DFT results

FeSi2 (P4/mmm); r²SCAN; volume of the conventional unit cell: 36.69 Å³; number of formula units Z: 1